r²SCAN gives Mo₂Zr₂Si (#12) a unit-cell volume (140 atoms) of 2486 Å³.

HSE06 predicts that Bi₇Hf₄Sb (#121) has a volume of the unit cell of 632.7 Å³ and a number of atoms in the cell of 24.

optB88-vdW predicts that ZrHfS₂Se₂ (#12) has a unit cell volume of 288.6 Å³, a number of atoms in the cell of 12 and a volume per atom of 24.05 Å³.

r²SCAN gives NaB₂AsO₆ (#88) a unit cell volume of 1723 Å³, a number of formula units Z of 16 and a volume per atom of 10.77 Å³.

r²SCAN predicts that HgCdS₄C₄N₄ (#23) has a unit cell volume of 625.2 Å³ and a number of atoms in the cell of 28.

r²SCANh predicts that Ag16MgZn7Si8Se32 (I-4) has a volume of the conventional unit cell of 3103 Å³ and a number of atoms in the cell of 128.

PET-OMAD-S (machine-learned potential) predicts that AlSc₂N₃ (#71) has a unit cell volume (12 atoms) of 123.2 Å³ and a volume per atom of 10.27 Å³.

r²SCAN predicts that Al₃InAu₂ (#166) has a cell volume V (hexagonal axes) of 697.3 Å³ and a number of formula units Z of 6.

CAM-B3LYP predicts that hexagonal diamond Si has a cell volume (4 atoms) of 80.32 Å³.

r²SCAN gives GaAl₃N₂AsSb (#25) a cell volume V (Z = 1) of 143.9 Å³.

r²SCAN+D3(BJ) predicts that HfP2O6F2 (P-3m1) has a cell volume V of 149.0 Å³ and a number of formula units Z of 1.

rev-vdW-DF2 predicts that Y₃C₂ (#164) has a cell volume of 102.6 Å³, a number of atoms in the cell of 5 and a volume per atom of 20.52 Å³.

r²SCAN predicts that InAuLu (#189) has a volume of the conventional unit cell of 196.0 Å³ and a number of formula units Z of 3.

MACE-MPA-0 (machine-learned potential) predicts that AlBN₂ (#156) has a unit cell volume of 66.03 Å³, a number of atoms in the cell of 8 and a volume per atom of 8.254 Å³.

MACE-MPA-0 (machine-learned potential) predicts that Co₆VNb (#187) has a volume of the conventional unit cell of 93.42 Å³ and a number of formula units Z of 1.

GGA-PBEsol gives HgPd₅P (#123) a cell volume (7 atoms) of 106.9 Å³ and a volume per atom of 15.27 Å³.